Calculated properties

| Compound | Space group | System | Method | Remark | Result |
|---|---|---|---|---|---|
| SrBi<sub>2</sub>O<sub>4</sub> | C2/m, #12 | Sn substitutional on Bi (SnBi), Wyck. 4i, x/a = 0.42, y/b = 0, z/c = 0.73 | DD-RSH-CAM | - | transition level (+1/-1) above E<sub>v</sub> 2.72 eV; transition level (+1/-1) below E<sub>c</sub> 2.09 eV |
| GaAl3O6 | P-1 | Ga vacancy | r2SCAN with HSE06 band edges | further charges may be stable | acceptor level (0/-1) above E<sub>v</sub> 1.87 eV; acceptor level (0/-1) below E<sub>c</sub> 3.89 eV; double acceptor level (-1/-2) above E<sub>v</sub> 2.30 eV; double acceptor level (-1/-2) below E<sub>c</sub> 3.46 eV; triple acceptor level (-2/-3) above E<sub>v</sub> 3.08 eV; triple acceptor level (-2/-3) below E<sub>c</sub> 2.68 eV |
| MgCdZn<sub>2</sub>Te<sub>4</sub> | I-42m, #121 | N substitutional on Te (NTe) | HSE06 | - | acceptor level (0/-1) above E<sub>v</sub> 0.07 eV; acceptor level (0/-1) below E<sub>c</sub> 2.17 eV |
| chalcopyrite BeSnP<sub>2</sub> | - | P vacancy defect (VP) | DD-RSH-CAM | - | donor level (+1/0) above E<sub>v</sub> 0.76 eV; donor level (+1/0) below E<sub>c</sub> 0.94 eV; acceptor level (0/-1) above E<sub>v</sub> 1.20 eV; acceptor level (0/-1) below E<sub>c</sub> 0.49 eV |
| Ag<sub>2</sub>Ga<sub>2</sub>TeSe<sub>3</sub> | C2, #5 | Ga-on-Ag antisite (GaAg) | r2SCAN+rVV10 with HSE06 band edges | further charges may be stable | transition level (+2/0) above E<sub>v</sub> 0.82 eV; transition level (+2/0) below E<sub>c</sub> 0.54 eV |
| AgCu<sub>2</sub>PSe<sub>4</sub> | I-42m, #121 | Cu vacancy defect (VCu) | r2SCAN with HSE06 band edges | - | acceptor level (0/-1) above E<sub>v</sub> 0.04 eV; acceptor level (0/-1) below E<sub>c</sub> 1.21 eV |
| HgCdS<sub>2</sub> | Pna2<sub>1</sub>, #33 | Li substitutional on Hg (LiHg) | HSE06 | - | transition level (+1/-1) above E<sub>v</sub> 0.29 eV; transition level (+1/-1) below E<sub>c</sub> 1.03 eV |
| Bi<sub>2</sub>TeS<sub>2</sub> | R3m, #160 | Te-on-Bi antisite (TeBi), on the 3a site, fractional coordinates 0, 0, 0 | r2SCAN+rVV10 with HSE06 band edges | - | donor level (+1/0) above E<sub>v</sub> 1.15 eV; donor level (+1/0) below E<sub>c</sub> 0.00 eV |
| Ag2Ti4O9 | C2/m | Sr on Ag's site, site 4i at 0.06 0 0.16 | r2SCAN with HSE06 band edges | further charges may be stable | donor level (+1/0) above E<sub>v</sub> 2.75 eV; donor level (+1/0) below E<sub>c</sub> 0.43 eV |
| chalcopyrite AgInS<sub>2</sub> | - | Sr substitutional on Ag (SrAg) | HSE06 | - | donor level (+1/0) above E<sub>v</sub> 1.51 eV; donor level (+1/0) below E<sub>c</sub> 0.02 eV |
| ZnGaAlO<sub>4</sub> | Imma, #74 | Zn vacancy defect (VZn) | r2SCAN with HSE06 band edges | - | double acceptor level (-1/-2) above E<sub>v</sub> 2.24 eV; double acceptor level (-1/-2) below E<sub>c</sub> 2.86 eV |
| RbNaS | P4/nmm | interstitial Na | HSE06 | - | donor level (+1/0) above E<sub>v</sub> 3.39 eV; donor level (+1/0) below E<sub>c</sub> 0.08 eV |
| bixbyite In2O3 | Ia-3 | Zn on In's site next to Zn on In's site | PBE0 | the host may rearrange around Zn_In–Zn_In(+1) | donor level (+1/0) above E<sub>v</sub> 0.99 eV |
| TmMoO<sub>4</sub>F | C2/m, #12 | Cl substitutional on O (ClO), Wyck. 4i, x/a = 0.26, y/b = 0, z/c = 0.45 | r2SCAN with HSE06 band edges | further charges may be stable; 4f levels left out | donor level (+1/0) above E<sub>v</sub> 3.61 eV; donor level (+1/0) below E<sub>c</sub> 1.61 eV |
| La<sub>2</sub>O<sub>2</sub>(O<sub>2</sub>) | C2/m, #12 | C substitutional on O (CO), Wyck. 4i, x/a = 0.43, y/b = 0, z/c = 0.57 | HSE06 | - | double acceptor level (-1/-2) above E<sub>v</sub> 4.29 eV; double acceptor level (-1/-2) below E<sub>c</sub> 0.99 eV |
| MgGeN<sub>2</sub> | I-42d, #122 | N vacancy defect (VN) | DD-RSH-CAM | - | acceptor level (0/-1) above E<sub>v</sub> 3.90 eV; acceptor level (0/-1) below E<sub>c</sub> 0.72 eV |
| Ge(SeO3)2 | P21/c | Al on Ge's site | r2SCAN with HSE06 band edges | - | acceptor level (0/-1) above E<sub>v</sub> 1.46 eV; acceptor level (0/-1) below E<sub>c</sub> 4.37 eV |
| Hf3ZrO8 | P-1 | Nb on Hf's site, site 2i at 0.22 0.21 0.98 | DD-RSH-CAM | - | donor level (+1/0) above E<sub>v</sub> 4.03 eV; donor level (+1/0) below E<sub>c</sub> 2.54 eV; acceptor level (0/-1) above E<sub>v</sub> 4.83 eV; acceptor level (0/-1) below E<sub>c</sub> 1.75 eV |
| a-InGaZnO<sub>4</sub> | - | interstitial B (B<sub>i</sub>), site average | r2SCAN | the same calculation in HSE06 failed its lab check; a learned potential made the glass; only 1 of 6 sites gave a value | transition level (+3/+1) above E<sub>v</sub> 1.93 eV |
| LaBi3Se6 | P21/m | La vacancy | HSE06 | - | transition level (+1/-1) above E<sub>v</sub> 0.32 eV; transition level (+1/-1) below E<sub>c</sub> 1.25 eV; transition level (-1/-3) above E<sub>v</sub> 0.58 eV; transition level (-1/-3) below E<sub>c</sub> 0.99 eV |
| Bi<sub>2</sub>Mg<sub>4</sub>O<sub>9</sub> | P-3c1, #165 | Gd substitutional on Bi (GdBi) | HSE06 | 4f levels left out | double acceptor level (-1/-2) above E<sub>v</sub> 1.84 eV; double acceptor level (-1/-2) below E<sub>c</sub> 1.00 eV |
| ZnWO4 | P2/c | interstitial Zn | HSE06 | further charges may be stable | double donor level (+2/+1) above E<sub>v</sub> 3.64 eV; double donor level (+2/+1) below E<sub>c</sub> 0.74 eV |
| Ga<sub>4</sub>AsP<sub>3</sub> | P-43m, #215 | interstitial P (P<sub>i</sub>) | r2SCAN with HSE06 band edges | - | donor level (+1/0) above E<sub>v</sub> 0.62 eV; donor level (+1/0) below E<sub>c</sub> 1.32 eV; acceptor level (0/-1) above E<sub>v</sub> 1.03 eV; acceptor level (0/-1) below E<sub>c</sub> 0.92 eV |
| InGa<sub>3</sub>N<sub>4</sub> | P3m1, #156 | In vacancy defect (VIn) | HSE06 | further charges may be stable | double donor level (+2/+1) above E<sub>v</sub> 0.39 eV; double donor level (+2/+1) below E<sub>c</sub> 1.47 eV; donor level (+1/0) above E<sub>v</sub> 1.55 eV; donor level (+1/0) below E<sub>c</sub> 0.30 eV |